Computed values

At the r2SCAN+rVV10 level, HgO (I41/acd) shows a ρ of 10.03 g cm⁻³ and an E_coh of 2.12 eV/atom. Experiment gives HgO (Pnma) a cohesive energy of 401.32 kJ/mol (enthalpy of atomisation at 298 K). Experiment gives HgO (montroydite, Pnma) a density of 11.1 g/cm³.